Nb3Si2 (P4/mbm, tetragonal), Rh replacing Si, 1/12 substitution by PBEsol => N(E) within ~0.4 eV of EF 0.524 states/eV per atom
omega-hafnium metal by r2SCAN => electron-phonon coupling strength 0.37, relative contribution of the three lowest phonon branches to λ 39 %, superconducting critical temperature Tc 0.12 K, Tc (anisotropic) 0.14 K, McMillan Tc 0.13 K, critical temperature Tc estimated with the Allen–Dynes equation 0.14 K [experiment: Hf (P63/mmc): electron–phonon coupling constant = 0.34 (empirical, from tunnelling, Tc and specific heat), superconducting temperature = 0.13 K (crystalline bulk element, uncharged)]
AsBaFMg (P4/nmm, tetragonal), Cr replacing Mg by r2SCAN with HSE06 band edges => N_unpaired (q = +2) 2, N_unpaired (q = +1) 3, N_unpaired (q = 0) 4, N_unpaired (q = -1) 5
O10Pa4V (R-3m, rhombohedral) by r2SCAN => mean Bader atomic volume of protactinium 15.8 Å3, mean Bader atomic volume of vanadium 9.0 Å3, mean Bader atomic volume of oxygen 11.8 Å3